DFT-LDA predicts that RbCsSe (F-43m, #216) has a cell volume V of 507.3 Å³ and a number of atoms in the cell of 12. r2SCAN meta-GGA predicts that Co<sub>2</sub>Ni<sub>3</sub>Se<sub>8</sub> (C2/m, #12) has a cell volume V of 461.2 Å³ and a number of formula units Z of 2. r²SCAN+rVV10 predicts that Al<sub>2</sub>SbP (I-42d, #122) has a cell volume V of 390.1 Å³ and a number of formula units Z of 4. DFT (PBEsol) predicts that ScRu2P2 (I4/mmm) has a volume of the unit cell of 144.8 Å³ and a number of formula units Z of 2. r2SCAN meta-GGA gives AlGaTa<sub>4</sub>C<sub>2</sub> (Amm2, #38) a unit-cell volume of 228.1 Å³, a number of formula units Z of 2 and a volume per atom of 14.25 Å³. DFT (PBEsol) gives AlKSeTe (P222<sub>1</sub>, #17) a conventional cell volume (16 atoms) of 506.1 Å³ and a volume per atom of 31.63 Å³. r²SCAN+rVV10 predicts that PdCeCl<sub>6</sub> (P-1, #2) has a unit cell volume (Z = 1) of 208.0 Å³. rev-vdW-DF2 gives NiCoBr<sub>4</sub> (C2/m, #12) a unit-cell volume of 279.6 Å³ and a number of atoms in the cell of 12. r2SCAN meta-GGA predicts that CuMgSi (P6<sub>3</sub>/mmc, #194) has a unit cell volume of 92.28 Å³ and a number of formula units Z of 2. r²SCAN+rVV10 gives TiTaO4 (I41md) a volume of the conventional unit cell (24 atoms) of 270.0 Å³. PBE+D3(BJ) gives MoNbS<sub>3</sub>Se (P3m1, #156) a volume of the conventional unit cell of 111.2 Å³, a number of atoms in the cell of 6 and a volume per atom of 18.53 Å³. r2SCAN meta-GGA predicts that SnPd<sub>2</sub> (Pnma, #62) has a unit cell volume of 202.0 Å³ and a number of formula units Z of 4. HISS gives Sn<sub>2</sub>Ru (I4/mcm, #140) a conventional cell volume (Z = 4) of 227.7 Å³. DFT (PBEsol) predicts that Li3As (Pm-3m) has a unit cell volume of 60.86 Å³ and a number of formula units Z of 1. r2SCAN meta-GGA predicts that La<sub>4</sub>PSe<sub>2</sub>S (I4/mmm, #139) has a cell volume V (16 atoms) of 441.3 Å³ and a volume per atom of 27.58 Å³. DFT (PBEsol) predicts that Cr2FeNi3 (P4/mmm) has a cell volume V of 63.92 Å³ and a number of atoms in the cell of 6. PBEsol+D3(BJ) gives monoclinic soda ash a unit cell volume of 262.8 Å³, a number of formula units Z of 4 and a volume per atom of 10.95 Å³. r2SCAN meta-GGA gives Sr2BiInO6 (R-3) a unit cell volume (hexagonal axes, Z = 3) of 427.5 Å³. DFT (PBEsol) predicts that CdSnP<sub>2</sub> (cadmium tin phosphide) (R3m, #160) has a volume of the unit cell (hexagonal axes) of 303.9 Å³ and a number of atoms in the cell of 12. r2SCAN meta-GGA gives Ca<sub>2</sub>AsF (Pmmn, #59) a unit cell volume (Z = 2) of 178.2 Å³. MACE-MPA-0 (machine-learned potential) predicts that Ga<sub>2</sub>Co<sub>3</sub>Ni<sub>2</sub>Fe<sub>3</sub> (P4mm, #99) has a cell volume of 119.4 Å³, a number of atoms in the cell of 10 and a volume per atom of 11.94 Å³. HSE06 hybrid DFT predicts that SnCuPdSc (F-43m, #216) has a volume of the unit cell (16 atoms) of 272.0 Å³. r2SCAN meta-GGA gives YSb2O4Cl (P4/mmm) a volume of the unit cell (8 atoms) of 125.1 Å³. PET-MAD-S 1.6+D3(BJ) (machine-learned potential) predicts that tetragonal Ba2HFBr2 (No. 115) has a volume of the unit cell (6 atoms) of 149.8 Å³.